First-principles data

* Y2Ir3Si5 (space group Ibam): DFT (r2SCAN) energy above hull 0.0 meV/atom, cohesive energy 6.34 eV/atom, states at Fermi level 0.33 per eV per atom, unenhanced Sommerfeld coefficient 7.8 mJ/(mol K²), density 9.00 g/cm³, formation energy with spin-orbit coupling -1.040 eV/atom
* VRh2Ga (space group P4/mmm): PBEsol+DMFT electronic heat capacity coefficient γ 8.196 mJ/(mol K²)
* tetragonal Rh2FeAl (space group P4/mmm): DFT (r2SCAN) energy above hull 6 meV/atom, cohesive energy 5.50 eV/atom, states at Fermi level 0.27 per eV per atom, unenhanced Sommerfeld coefficient 2.52 mJ/(mol K²), density 9.06 g/cm³
* Y2Au3Ge (space group Pmm2): DFT (r2SCAN) energy above hull 55 meV/atom, cohesive energy 4.60 eV/atom, states at Fermi level 0.39 per eV per atom, unenhanced Sommerfeld coefficient 5.58 mJ/(mol K²), density 10.98 g/cm³, formation energy with spin-orbit coupling -0.892 eV/atom
* tetragonal Ba2PtAg3In4 (space group P-4m2): DFT (r2SCAN) energy above hull 56 meV/atom, cohesive energy 3.25 eV/atom, states at Fermi level 0.55 per eV per atom, unenhanced Sommerfeld coefficient 13.0 mJ/(mol K²), density 7.86 g/cm³, formation energy with spin-orbit coupling -0.445 eV/atom
* tetragonal YCo2GeSi (space group I4mm): DFT (r2SCAN) energy above hull 3 meV/atom, cohesive energy 5.08 eV/atom, states at Fermi level 0.44 per eV per atom, unenhanced Sommerfeld coefficient 5.20 mJ/(mol K²), density 6.83 g/cm³
* rhombohedral MgNi4P2(11-20) surface (space group R-3m), 3.8 Å thick film: PBEsol+DMFT electronic heat capacity coefficient γ 15.876 mJ/(mol K²)
* monoclinic PbTeF6 (space group P2_1/c): DFT (r2SCAN) vibrational entropy (50 K) 39.2 J/(mol K), vibrational entropy (100 K) 94.4 J/(mol K), vibrational entropy (200 K) 184.8 J/(mol K), vibrational entropy (298 K) 250.4 J/(mol K), vibrational entropy (600 K) 380.0 J/(mol K), vibrational entropy (1000 K) 480.0 J/(mol K)